YWN3 (Pm), at 600 kelvin; r2SCAN; 50% thermal conductivity accumulation frequency at 100 nm grain size: 93 cm-1; 90% thermal conductivity accumulation frequency at 100 nm grain size: 404 cm-1
rock-salt CaS, at 600 kelvin; r2SCAN; 50% thermal conductivity accumulation frequency at 100 nm grain size: 140 cm-1; 90% thermal conductivity accumulation frequency at 100 nm grain size: 222 cm-1
CdPt3O6 (Cmmm), at 600 kelvin; r2SCAN; 50% thermal conductivity accumulation frequency at 100 nm grain size: 106 cm-1; 90% thermal conductivity accumulation frequency at 100 nm grain size: 254 cm-1
HfP2S6 (R3), at 300 kelvin; r2SCAN+rVV10; 50% thermal conductivity accumulation frequency at 100 nm grain size: 50 cm-1; 90% thermal conductivity accumulation frequency at 100 nm grain size: 85 cm-1
CaAg2F8 (I422), at 300 kelvin; r2SCAN; 50% thermal conductivity accumulation frequency at 100 nm grain size: 46 cm-1; 90% thermal conductivity accumulation frequency at 100 nm grain size: 171 cm-1
hexagonal LiIO3, at 300 kelvin; r2SCAN; 50% thermal conductivity accumulation frequency at 100 nm grain size: 69 cm-1; 90% thermal conductivity accumulation frequency at 100 nm grain size: 226 cm-1
CsSc5S8 (C2/m), at 300 kelvin; r2SCAN; 50% thermal conductivity accumulation frequency at 100 nm grain size: 97 cm-1; 90% thermal conductivity accumulation frequency at 100 nm grain size: 226 cm-1
AgGa5Se8 (C2), at 300 kelvin; r2SCAN; 50% thermal conductivity accumulation frequency at 100 nm grain size: 37 cm-1; 90% thermal conductivity accumulation frequency at 100 nm grain size: 88 cm-1
hexagonal Li3Sb (P63/mmc), at 300 kelvin; r2SCAN; 50% thermal conductivity accumulation frequency at 100 nm grain size: 62 cm-1; 90% thermal conductivity accumulation frequency at 100 nm grain size: 100 cm-1
BaAlSi4O3N5 (Cmc21), at 600 K; r2SCAN; 50% thermal conductivity accumulation frequency at 100 nm grain size: 318 cm-1; 90% thermal conductivity accumulation frequency at 100 nm grain size: 648 cm-1
defect chalcopyrite CdGa2Se4, at 300 kelvin; r2SCAN+rVV10; 50% thermal conductivity accumulation frequency at 100 nm grain size: 41 cm-1; 90% thermal conductivity accumulation frequency at 100 nm grain size: 80 cm-1
MgMnSe2 (R3m), at 300 kelvin; r2SCAN+rVV10; 50% thermal conductivity accumulation frequency at 100 nm grain size: 57 cm-1; 90% thermal conductivity accumulation frequency at 100 nm grain size: 108 cm-1